Computed values

r2SCAN + SOC run on AgGaP2S6 (C2) finished: intrinsic thermopower at 900 K with a scattering rate proportional to the density of states = -706 μV/K
DFT (r2SCAN) run on La₂Ni₂ZnGa₃ (No. 65) finished: interband part of Im ε(ω) at a photon energy of 3 eV = 10, interband part of Im ε(ω) at a photon energy of 5 eV = 8.5
SevenNet-0 (machine-learned potential) run on ordered Ge₀.₅Si₅.₅C (No. 160) finished: formation energy per atom = 0.2 eV/atom
r2SCAN+U shifted to the HSE06 gap run on Cd₂NiTeO₆ (No. 14) finished: absorption threshold for vertical transitions at α = 1 μm⁻¹ = 3.90 eV, calculated absorption edge offset above Eg = 1.04 eV, absorption threshold for vertical transitions at α = 10 μm⁻¹ = 4.43 eV, absorption coefficient at 589 nm from direct transitions = 0.00 per μm, maximum theoretical PV efficiency for a 0.5-micrometer-thick absorber (direct absorption only) = 0.6 %
DFT (r2SCAN) run on Fe₃Co₅ (No. 123) finished: N(EF) = 0.76 per eV per atom
BEEF-vdW run on rutile TiO2 (P42/mnm) finished: unit-cell parameter a = 4.654 Å, unit cell dimension c = 2.972 Å [experimental value: a = 4.593, c = 2.961 Å (rutile)]
r2SCAN shifted to the HSE06 gap run on Na₃Tl(PO₄)₂ (No. 12) finished: n(589 nm) at 33° from c = 1.71, refractive index along the b axis at 589 nm = 1.73, refractive index for 589 nm light polarised at an angle of 32° to the a-axis = 1.78
PET-OMat-S (machine-learned potential) run on TiNiGe (No. 62) finished: formation energy per atom = -0.7 eV/atom